{"compound": "Al2IrSr", "space_group": "R3m", "method": "DFT (r2SCAN)", "intraband plasma frequency [eV]": 4.41, "root mean square (RMS) electron velocity on the Fermi surface [×10⁵ m/s]": 6.77, "ρ0 × λ [×10⁻¹⁶ Ω m²]": 18.6, "ωp,min [eV]": 1.59, "maximum plasma frequency [eV]": 5.28, "ρ × λ (best axis) [×10⁻¹⁶ Ω m²]": 13.3}
{"compound": "antifluorite Na2Se", "space_group": "Fm-3m", "system": "As on Se's site", "method": "r²SCAN+rVV10 with HSE06 band edges", "N_unpaired (q = +1)": 2, "N_unpaired (q = 0)": 1, "N_unpaired (q = -1)": 0.00}
{"compound": "Al5In2Sb4As3", "space_group": "R3m", "method": "LC-ωPBE+SOC", "calculated energy gap [eV]": 5.33}
{"compound": "PaIn3F8", "space_group": "Pm-3m", "method": "DFT (r2SCAN)", "EFG asymmetry parameter η at the F site": 0.00}
{"compound": "ZrRhNaO4", "space_group": "Imma", "system": "Rh antisite on the Zr site", "method": "r²SCAN with HSE06 band edges", "remark": "further charges may be stable; Its formation energy is below zero at every Fermi level, so either the crystal takes up this defect in bulk, or a competing phase that would limit it isn't listed", "full width at half maximum of the emission band at room temperature for electron capture at charge 0 [eV]": 0.41}
{"compound": "Pt3NiTa6", "space_group": "Amm2", "method": "EAM (force field)", "lowest optical-branch frequency at the BZ center (negative for an imaginary mode) [cm-1]": 39.32}
{"compound": "RhThSi3", "space_group": "I4mm", "method": "DFT (r2SCAN)", "interband ε2 at 0.5 eV": 60, "interband ε2 at 0.75 eV": 36, "interband ε2 at 1 eV": 24, "interband ε2 at 1.25 eV": 24, "interband ε2 at 1.5 eV": 24, "interband ε2 at 2 eV": 25}
{"compound": "Y4CuAt5", "space_group": "C2/m", "method": "r²SCAN+rVV10", "EFG Vzz (Cu) [×10²¹ V/m²]": -4.43, "EFG asymmetry parameter η at the Cu site": 0.03, "abs(CQ) for Cu [MHz]": 23.6, "highest Cu NQR frequency [MHz]": 11.8}
{"compound": "La4GeSi3", "space_group": "Pmm2", "method": "hybrid DFT (HSE06)", "cell volume per atom [Å³ per atom]": 26.0}
{"compound": "HoOCl", "space_group": "Pmmn", "method": "r²SCAN+rVV10", "ρ_calc [g/cc]": 5.66, "decomposition energy (negative if stable) [meV/atom]": 91}
{"compound": "Ru3MnY2", "space_group": "R-3m", "method": "DFT (r2SCAN)", "interband ε2 at 0.5 eV": 72, "interband ε2 at 0.75 eV": 64, "interband ε2 at 1 eV": 55, "interband ε2 at 1.25 eV": 46, "interband ε2 at 1.5 eV": 42, "interband ε2 at 2 eV": 26}
{"compound": "NaB(OH)4", "space_group": "P21/c", "method": "r²SCAN+rVV10 shifted to the HSE06 gap", "RI (long-wavelength limit)": 1.48, "high-frequency dielectric constant": 2.19, "refractive index at a wavelength of 589 nm": 1.49, "long-wavelength birefringence": 0.032, "birefringence at 589 nm": 0.033, "V-number": 88, "experiment": "NaB(OH)4 (P-1): refractive index 1.439 (at 589 nm, least principal value)"}